| compound | symmetry | system | method | remark | defect formation enthalpy ΔH_f [eV] |
|---|---|---|---|---|---|
| BaErAgS3 | C2/m, no. 12 | neutral missing Ba atom (v_Ba), Ba-rich chemical potentials | r²SCAN | - | 6.1 |
| CdHg2ZnTe4 | P-42m, no. 111 | neutral Hg on the Cd site (Hg_Cd), 32-atom supercell, referenced to the pure elements | r2SCAN+D3(BJ)-ATM | - | 0.7 |
| Zr2TiSe6 | - | neutral Se on the Ti site (Se_Ti) in a sheet, 36-atom supercell, referenced to the pure elements | r²SCAN | - | 4.8 |
| rhombohedral cobalt hexafluorozirconate | - | neutral missing F atom (v_F), F-rich chemical potentials | r2SCAN+U | - | 6.3 |
| RhPtCu2 | P4/mmm, no. 123 | neutral missing Cu atom (v_Cu), 32-atom supercell, referenced to the pure elements | HSE | doubtful: it includes the strain energy of another functional's geometry | 1.7 |
| cadmium gallate | P-42m, no. 111 | neutral missing Cd atom (v_Cd), 28-atom supercell, referenced to the pure elements | vdW-DF-cx | doubtful: it includes the strain energy of another functional's geometry | 5.2 |
| FeIrRhPd | P4mm, no. 99 | neutral missing Fe atom (v_Fe), 32-atom supercell, referenced to the pure elements | mBEEF | doubtful: it includes the strain energy of another functional's geometry | 2.0 |
| Ru2Al3 | I4/mmm, no. 139 | neutral missing Al atom (v_Al), 4e (0, 0, 0.19), Al-rich environment | r²SCAN | - | 3.3 |
| CdHgZn2Te4 | Amm2, no. 38 | neutral Cd on the Hg site (Cd_Hg), 32-atom supercell, referenced to the pure elements | PET-MAD-S 1.6 (machine-learned potential) | - | -0.7 |
| BaYCu2Ge2 | P-3m1, no. 164 | neutral O interstitial (O_i), 24-atom supercell, referenced to the pure elements | HSE | doubtful: it includes the strain energy of another functional's geometry | -3.4 |
| Mg2HgZn5S8 | P3m1, no. 156 | neutral missing Zn atom (v_Zn) (site 3 of 5), 64-atom supercell, referenced to the pure elements | GGA-PBEsol | doubtful | 4.1 |
| La2CuAl3 | P63/mmc, no. 194 | neutral missing Al atom (v_Al), 36-atom supercell, referenced to the pure elements | SG4 | doubtful: it includes the strain energy of another functional's geometry | 2.2 |